rhombohedral CdMg$_{2}$S$_{2}$Se (R3m) was studied in r2SCAN, where its atomic volume equals 25 Å3/atom. RaWN3 (C2/m) was studied in r²SCAN + spin-orbit coupling, where its magnitude of the valence-band spin splitting equals 0.00 meV, its valence-band spin-splitting constant equals 0.00 eV Å, its CB spin splitting equals 0.00 meV and its spin-splitting parameter α of the conduction band equals 0.00 eV Å. DyIrGe (Pnma) was studied in r2SCAN, where its electronic density of states N(E$_{F}$) with SO coupling equals 0.32 per eV per atom. The (110) surface of Ba2Ca2BiSbS (I4mm) (ending in half a plane of Ca over Ba2BiSbS, from the bulk band edges) was studied in HSE06, where its CBM depth below vacuum equals 1.8 eV. Within r2SCAN, hexagonal MoRu$_{3}$ (P6$_{3}$/mmc) is found to have a thermal pressure slope ∂P$_{th}$/∂T along a at 300 K of 6.0 MPa/K, a compressive thermal stress along b per unit temperature rise in a fixed cell at 300 K of 6.0 MPa/K and a temperature derivative of thermal pressure in the c direction at 300 K of 7.5 MPa/K. Within r2SCAN, rhombohedral Ag$_{2}$Al$_{5}$ (R$\bar{3}$m) is found to have a superconducting gap parameter Δ of 0.074 meV, a λ$_{L}$ of 29 nm, a coherence length ξ of 2100 nm, a Sommerfeld constant γ including the electron-phonon factor (1 + λ) of 8.0 mJ/(K² mol of formula units), a total DOS at the Fermi level (both spins) of 0.34 per eV per atom and a ħω_p of 8.0 eV. C10H6N6O3 (P-1) was studied in r²SCAN+rVV10, where its atomic volume equals 10 Å3/atom. Within PBEsol, BaSrS2O8 (P-3m1) is found to have an average high-frequency dielectric constant of 2.504, a long-wavelength index of refraction (isotropic average) of 1.583 and a n$_{e}$ − n$_{o}$ of -0.015. Within r²SCAN+rVV10, a tetragonal WB (001)/rhombohedral LiRhO$_{2}$ (0001) stack is found to have a shortest distance across the interface of 2.33 Å and an interface dipole of 2.03 eV. Within r²SCAN+rVV10, monoclinic Rb$_{3}$K$_{2}$TlCl$_{6}$ (C2/m) is found to have a 4p orbital population per Rb atom (occupied states) of 6.0, a centre of gravity of the occupied Rb 4p states with respect to the top of the valence band of -9.07 eV, a 3p orbital population per K atom (occupied states) of 6.0, a centre of gravity of the occupied K 3p states with respect to the top of the valence band of -11.71 eV, a 6s orbital population per Tl atom (occupied states) of 1.9 and a centre of gravity of the occupied Tl 6s states with respect to the top of the valence band of -2.86 eV. Within r²SCAN shifted to the HSE06 gap, K2ReF7 (C2/c) is found to have a lowest photon energy with direct absorption coefficient α$_{dir}$ ≥ 1 μm⁻¹ of 3.64 eV, a calculated offset of the absorption onset above the band gap of 0.01 eV, a lowest photon energy with direct absorption coefficient α$_{dir}$ ≥ 10 μm⁻¹ of 7.34 eV, a linear absorption coefficient (direct transitions, 589 nm) of 0.00 per μm and an ideal PCE at 0.5 μm absorber thickness (direct transitions only) of 0.3 %. Experimentally, AlN (F-43m) has a band gap of 5.34 eV (zincblende). 3C-aluminium nitride was studied in PBE0, where its calculated energy band gap equals 5.3 eV. Within r²SCAN+rVV10, monoclinic K$_{2}$SiSe$_{3}$ (C2/m) is found to have a ⟨V$_{Bader}$⟩(K) of 22.5 Å^3, a ⟨V$_{Bader}$⟩(Si) of 8.5 Å^3 and a ⟨V$_{Bader}$⟩(Se) of 42.4 Å^3. Within r2SCAN, rhombohedral zinc zirconate (R$\bar{3}$c) is found to have a K$_{0}$ of 195 GPa. Within r2SCAN, tetragonal SrPtIn$_{5}$ (P4/mmm) is found to have a rigidity modulus of 29.8 GPa, a Young's modulus of elasticity of 76.3 GPa, a Poisson's coefficient ν of 0.28, a calculated density of 8.18 g cm⁻³, a bulk modulus (K) of 57.6 GPa and a Ranganathan–Ostoja-Starzewski anisotropy index of 0.16. orthorhombic Cu$_{5}$CoSc$_{6}$O$_{13}$ (Amm2) was studied in r²SCAN+U, where its highest magnetic moment on any atom equals 2.73 μB, its saturation magnetization equals 0.00 T and its lowest energy among non-FM spin configurations, referenced to FM equals -250 meV per magnetic atom. Within r2SCAN, rhombohedral Na$_{3}$In$_{3}$SnS$_{8}$ (R$\bar{3}$m) is found to have a magnitude of the In quadrupole coupling constant of 30.1 MHz, a highest-frequency In NQR line of 4.95 MHz, a principal component of the electric field gradient at the tin site of 1.11 ×10²¹ V/m² and an EFG asymmetry (Sn) of 0.00. Pnma LaRhO3(110) on P63/mmc MoS2(0001) was studied in r²SCAN+rVV10, where its interface separation energy equals 0.90 J/m², its shortest distance across the interface equals 2.32 Å and its interface dipole equals -1.03 eV. Within r²SCAN + spin-orbit coupling, lisitsynite (KSi$_{2}$BO$_{6}$) is found to have a magnitude of the valence-band spin splitting of 2 meV and a CB spin splitting of 0.00 meV. orthorhombic CdPuO$_{4}$ (Cmmm) was studied in r2SCAN, where its rigidity modulus equals 43 GPa and its Young's modulus of elasticity equals 115 GPa. Ag5Mn2F12 (C2/m) was studied in r²SCAN+U shifted to the HSE06 gap, where its long-wavelength refractive index equals 1.90, its clamped-ion dielectric permittivity ε(∞) equals 3.60, its refractive index n (λ = 589 nm) equals 2.98, its optical birefringence (λ → ∞) equals 0.309, its optical birefringence at 589 nm equals 1.487 and its lowest photon energy with direct absorption coefficient α$_{dir}$ ≥ 1 μm⁻¹ equals 2.06 eV. Within r²SCAN+rVV10, C16H15N3O (P-1) is found to have a NN H–N separation of 1.01 Å, a NN C–H separation of 1.08 Å, a NN C–O separation of 1.25 Å, a NN C–N separation of 1.34 Å and a shortest C–C distance of 1.38 Å. β-TeO$_{3}$ (10$\bar{1}$1) on top of hexagonal AlN (10$\bar{1}$0) was studied in r²SCAN+rVV10 with HSE06 band edges, where its valence-band edge of TeO$_{3}$ above that of AlN equals -1.79 eV and its conduction-band edge of TeO$_{3}$ above that of AlN equals -4.28 eV. Sb4S5Cl2 (Pnma) was studied in r²SCAN+rVV10, where its NN Sb–S separation equals 2.46 Å and its NN Sb–Cl separation equals 2.57 Å.